r²SCAN predicts that Y5CuAg4 (P4/mmm) has an interband imaginary permittivity ε″ at 3 eV of 5.6 and an interband imaginary permittivity ε″ at 5 eV of 6.0.